Fe9Al8In4 (P1), +1.5% biaxial strain in the (100) plane by SevenNet-l3i5 (machine-learned potential) → average volume per atom 15.2 Å3/atom